DFT results

formula; functional; remark; result
amorphous B66K18Si16 oxide; r2SCAN+rVV10; a learned potential made the glass; "site-averaged B Born charge 2.15 e; site-averaged K Born charge 1.19 e; site-averaged O Born charge -1.53 e; site-averaged Si Born charge 3.19 e"
SiO2-B2O3-Li2O glass (molar ratio 79.5:15.1:5.4); r2SCAN+rVV10; "a learned potential made the glass; the cells have voids"; "site-averaged B Born charge 2.20 e; site-averaged Li Born charge 1.07 e; site-averaged O Born charge -1.60 e; site-averaged Si Born charge 3.23 e"
amorphous Al65Si35 oxynitride with 48% N; r2SCAN+rVV10; a learned potential made the glass; "site-averaged Al Born charge 2.77 e; site-averaged N Born charge -2.30 e; site-averaged O Born charge -1.99 e; site-averaged Si Born charge 3.11 e"
HfO2-SiO2-TiO2-ZrO2 glass (24 mol% SiO2, 11 mol% TiO2 and 11 mol% ZrO2, balance HfO2); r2SCAN+rVV10; a learned potential made the glass; "site-averaged Hf Born charge 4.89 e; site-averaged O Born charge -2.28 e; site-averaged Si Born charge 3.71 e; site-averaged Ti Born charge 4.56 e; site-averaged Zr Born charge 4.99 e"
HfO2-SiO2-MgO glass (molar ratio 57:24:19); r2SCAN+rVV10; a learned potential made the glass; "site-averaged Hf Born charge 4.84 e; site-averaged Mg Born charge 2.18 e; site-averaged O Born charge -2.20 e; site-averaged Si Born charge 3.42 e"
Al2O3-SiO2-BaO-SrO glass (molar ratio 50.4:24.1:18:7.5); r2SCAN+rVV10; a learned potential made the glass; "site-averaged Al Born charge 2.65 e; site-averaged Ba Born charge 2.63 e; site-averaged O Born charge -1.81 e; site-averaged Si Born charge 3.06 e; site-averaged Sr Born charge 2.45 e"
Te54Si46 glass; r2SCAN+rVV10; a learned potential made the glass; "site-averaged Si Born charge 1.15 e; site-averaged Te Born charge -0.98 e"
ZnO-SnO2-Ga2O3-In2O3 glass (molar ratio 43.4:36.1:17.5:3); r2SCAN+rVV10; a learned potential made the glass; "site-averaged Ga Born charge 3.00 e; site-averaged In Born charge 3.26 e; site-averaged O Born charge -2.05 e; site-averaged Sn Born charge 3.96 e; site-averaged Zn Born charge 2.17 e"
SiO2-Al2O3-SrO-B2O3 glass (molar ratio 68.6:14.2:13:4.1); r2SCAN+rVV10; a learned potential made the glass; "site-averaged Al Born charge 2.66 e; site-averaged B Born charge 2.06 e; site-averaged O Born charge -1.65 e; site-averaged Si Born charge 3.15 e; site-averaged Sr Born charge 2.43 e"
MgO-doped SiO2 glass (20 mol% MgO); r2SCAN+rVV10; a learned potential made the glass; "site-averaged Mg Born charge 1.99 e; site-averaged O Born charge -1.62 e; site-averaged Si Born charge 3.15 e"
SiO2-doped TeO2 glass (10 mol% SiO2); r2SCAN+rVV10; a learned potential made the glass; "site-averaged O Born charge -2.20 e; site-averaged Si Born charge 3.86 e; site-averaged Te Born charge 4.46 e"
La2O3-doped SiO2 glass (12.4 mol% La2O3); r2SCAN+rVV10; a learned potential made the glass; "site-averaged La Born charge 3.87 e; site-averaged O Born charge -1.80 e; site-averaged Si Born charge 3.27 e"
amorphous Ga63Zn37 oxide; r2SCAN+rVV10; a learned potential made the glass; "site-averaged Ga Born charge 2.87 e; site-averaged O Born charge -1.97 e; site-averaged Zn Born charge 2.10 e"
amorphous Hf82Zr18 oxide; r2SCAN+rVV10; a learned potential made the glass; "site-averaged Hf Born charge 5.03 e; site-averaged O Born charge -2.52 e; site-averaged Zr Born charge 5.11 e"
amorphous HfAlYON (21.2 at.% Hf, 9.1 at.% Al, 7.6 at.% Y, 51.6 at.% O and 10.6 at.% N); r2SCAN+rVV10; a learned potential made the glass; "site-averaged Al Born charge 2.92 e; site-averaged Hf Born charge 4.72 e; site-averaged N Born charge -2.93 e; site-averaged O Born charge -2.43 e; site-averaged Y Born charge 3.91 e"
SnO2-In2O3-WO3 glass (molar ratio 72.2:11.1:16.7); r2SCAN+rVV10; a learned potential made the glass; "site-averaged In Born charge 3.47 e; site-averaged O Born charge -2.08 e; site-averaged Sn Born charge 4.19 e; site-averaged W Born charge 5.78 e"